Within r²SCAN, against HSE06's band edges, Sb at the Te position in orthorhombic K2PtTe2 (Immm, No. 71) is found to have a depth of the impurity acceptor level above the top of the valence band of 1.11 eV and a distance of the deepest charge transition level from the closer band edge of 0.42 eV.